With r2SCAN+rVV10, we obtain for Im-3m Nb(100) on P21 HfZrO4(001) [ferroelectric hafnia (100)] a minimum atom–atom distance between film and substrate of 2.10 Å and an interface dipole potential step ΔV of -0.19 eV.